Simulation summary

Crystal, Space group, System, Functional, Remark, Result
ZnZrS₃O₁₂, R3c, hole transport, HSE06+SOC, "The holes are so heavy that they may hop rather than move in bands, which the calculation assumes", 300 K Seebeck coefficient when doped to 1e+18 carriers per cubic centimeter 781 μV K⁻¹; 300 K Seebeck coefficient when doped to 1e+19 carriers per cubic centimeter 583 μV K⁻¹; 300 K Seebeck coefficient when doped to 1e+20 carriers per cubic centimeter 384 μV K⁻¹; 300 K Seebeck coefficient when doped to 1e+21 carriers per cubic centimeter 185 μV K⁻¹
TiAgPS₅, P-1, -, r2SCAN+rVV10, -, modulus of elasticity in shear 10.4 GPa; Young's modulus 26.8 GPa; Poisson's ratio ν 0.29; ρ 3.20 g cm⁻³; bulk modulus 18.9 GPa; elastic anisotropy (universal index) 3.0